Calculated properties

## monoclinic ZrO2 (space group P2_1/c), V_O-H_i associate
HSE06 results
metastable E(3+/2+) - E_VBM: 3.58 eV
metastable E_CBM - E(3+/2+): 1.63 eV